Simulation summary

1. SrLiCsBr₄ (P2₁/m): HSE06 calculated E_gap 5.43 eV